Within PET-OMat-S (machine-learned potential), CsRbK2ZnP2 [R3m] is found to have a volume of the conventional unit cell (hexagonal axes, 21 atoms) of 811.6 Å³. MgSi2O5 [Cmcm] was studied in r²SCAN+D3(BJ)-ATM, where its conventional cell volume equals 301.4 Å³, its number of atoms in the cell equals 32 and its volume per atom equals 9.418 Å³. LiZrIrSn [F-43m, No. 216] was studied in MS2, where its conventional cell volume equals 265.1 Å³ and its number of atoms in the cell equals 16. Hf2Ir2Co2InSn [P-4m2, No. 115] was studied in PET-OMat-S (machine-learned potential), where its unit-cell volume equals 132.3 Å³, its number of atoms in the cell equals 8 and its volume per atom equals 16.54 Å³. fluorite-type manganous fluoride was studied in r²SCAN, where its cell volume V equals 137.5 Å³ and its number of formula units Z equals 4. Within r²SCAN, iridium(IV) oxide [P42/mnm, No. 136] is found to have a unit cell volume of 63.66 Å³, a number of formula units Z of 2 and a volume per atom of 10.61 Å³. rock-salt caesium iodide was studied in r²SCAN+rVV10, where its unit cell volume (Z = 4) equals 452.0 Å³. Within r²SCAN+U, MoO(P2O7) [P1, No. 1] is found to have a cell volume V (11 atoms) of 154.6 Å³. Within r²SCAN+D3(BJ), alpha-divanadium pentoxide [Pmmn, No. 59] is found to have a unit cell volume (14 atoms) of 174.2 Å³ and a volume per atom of 12.44 Å³. YNbSe4 [P2/m, No. 10] was studied in PBE+D3(BJ), where its unit cell volume equals 145.2 Å³ and its number of atoms in the cell equals 6. In3ScN4 [P3m1, No. 156] was studied in GGA-PBEsol, where its unit-cell volume (8 atoms) equals 121.2 Å³. Within vdW-DF2, perrhenic anhydride [P212121, No. 19] is found to have a unit-cell volume of 1123 Å³, a number of atoms in the cell of 72 and a volume per atom of 15.60 Å³. Within GGA-PBEsol, Zr4AgGa [I422, No. 97] is found to have a volume of the conventional unit cell of 241.2 Å³ and a number of formula units Z of 2. Ag3Al [Fm-3m, No. 225] was studied in MACE-MPA-0 (machine-learned potential), where its volume of the conventional unit cell (Z = 4) equals 273.8 Å³. Within r²SCAN, Pd2PtAl3 [P4/mmm, No. 123] is found to have a cell volume (6 atoms) of 85.68 Å³ and a volume per atom of 14.28 Å³. CeCo2B2N [I4/mmm, No. 139] was studied in GGA-PBE, where its volume of the conventional unit cell (Z = 2) equals 128.3 Å³. ZrTaTi2Si4 [Pmmm, No. 47] was studied in optB86b-vdW, where its unit cell volume (8 atoms) equals 125.6 Å³. Mg8AgZn2 [C2/m, No. 12] was studied in r²SCAN, where its unit-cell volume equals 438.2 Å³ and its number of atoms in the cell equals 22. Within GGA-PBEsol, Al4N3P [Pm, No. 6] is found to have a cell volume V (Z = 1) of 99.91 Å³. Al2GaBAs4 [P-42m, No. 111] was studied in GFN1-xTB (tight binding), where its cell volume V (Z = 1) equals 158.6 Å³. TiAg [P4/mmm] was studied in SCAN, where its conventional cell volume (Z = 1) equals 33.23 Å³. Cs2AlH4F [P4/mmm] was studied in SevenNet-l3i5 (machine-learned potential), where its unit cell volume (Z = 1) equals 171.7 Å³. Within TM, Ba2ZrTiS6 [Fm-3m, No. 225] is found to have a unit cell volume of 940.3 Å³ and a number of formula units Z of 4. Within MACE-MPA-0 (a learned potential that was trained on PBE), at its own relaxed structure and not DFT's, auric chloride [P21/c, No. 14] is found to have a unit cell volume of 515.5 Å³ and a number of formula units Z of 4.